{"compound": "cubic TaN (100) with an In (001) overlayer", "method": "r²SCAN+rVV10", "separation work [J m⁻²]": 1.22, "shortest interfacial contact distance [Å]": 2.91, "junction contact potential [eV]": 0.961}
{"compound": "NbBC", "space_group": "P-6m2", "method": "r2SCAN", "remark": "doubtful: the cell and its end members may not have kept one structure", "formation energy referenced to the P63/mmc phases of NbB2 and NbC2 [meV per atom]": -263.0}
{"compound": "CsNdTe2", "space_group": "R-3m", "method": "HSE06", "remark": "4f levels left out", "calculated smallest direct gap [eV]": 2.62, "calculated E_g (with SOC) [eV]": 1.59, "calculated minimum vertical band gap in the presence of SOC [eV]": 2.38}
{"compound": "Zr3Co6Al2In", "space_group": "Immm, orthorhombic", "method": "HISS", "average DOS within approximately ±0.4 eV of the Fermi level [states/eV per atom]": 0.313, "near-E_F spin polarization [%]": -30.44, "largest single-site spin moment (m_max) [μ_B]": 1.879}
{"compound": "TiPd2", "space_group": "I4/mmm, tetragonal", "method": "r2SCAN", "Ti-site V_zz [×10²¹ V/m²]": 1.23, "asymmetry parameter of the electric field gradient at Ti": 0.00, "Ti quadrupolar coupling magnitude [MHz]": 7.33, "highest NQR transition frequency for Ti [MHz]": 1.57}
{"compound": "MgPuBr4", "space_group": "P2/m, monoclinic", "method": "r²SCAN+rVV10", "magnitude of the Pu spin magnetic moment with spin-orbit coupling [μ_B]": 5.20, "total spin magnetic moment with spin-orbit coupling [μB per formula unit]": 5.88}
{"compound": "Ca2ZrPt7P3", "space_group": "I-4m2", "method": "r2SCAN", "average Bader volume of Ca [Å³]": 12.4, "average Bader volume of Zr [Å³]": 11.6, "average Bader volume of Pt [Å³]": 20.2, "average Bader volume of P [Å³]": 15.5}
{"compound": "CrPSe2S2", "space_group": "C2/m, monoclinic", "method": "r²SCAN+rVV10", "n(Cr 3d) per atom summed over filled states": 4.7, "centre of gravity of the occupied Cr 3d states with respect to the top of the valence band [eV]": -2.48, "n(P 3p) per atom summed over filled states": 2.9, "n(Se 4p) per atom summed over filled states": 4.4, "centre of gravity of the occupied Se 4p states with respect to the top of the valence band [eV]": -2.63, "n(S 3p) per atom summed over filled states": 4.5}